DFT results

Compound	Symmetry	Functional	Remark	Magnetic moment per formula unit [μB]
Heusler Pd2TiSn	Fm-3m	r²SCAN	-	0.00
Nb4C3	No. 65	r²SCAN	-	0.00
RbFeZnAs2	I-4m2	r2SCANh	-	0.00
Sr7PbS8	No. 123	r2SCAN+rVV10	-	0.00
Tl3MoCl5	No. 39	r2SCAN+U+rVV10	-	0.00
Ni3Ga3Sn4	No. 229	r²SCAN	-	0.00
BaAcGaSi3	No. 156	r²SCAN	-	0.00
Mg2ZrBr6	No. 164	r2SCAN+rVV10	the magnetic order is undecided	0.00
CsCuF5	No. 9	r²SCAN	-	1.00
Mn2ZnAs2	No. 164	r2SCAN+D3	D3 may have made this false; in its own antiferromagnetic order	0.00
Pd3Pt4Al	No. 139	r²SCAN	the magnetic order is undecided	0.55
TiNF (titanium nitride fluoride)	No. 59	r2SCAN+D3	-	0.00